* monoclinic ZnTeO4 (P2/c, #13), T/K = 600: r²SCAN cubic anharmonic force as a percentage of the harmonic force at classical thermal displacements 19, percentage contribution of four-phonon processes to the scattering of heat-carrying phonons 17, off-diagonal contribution to lattice thermal conductivity in percent 15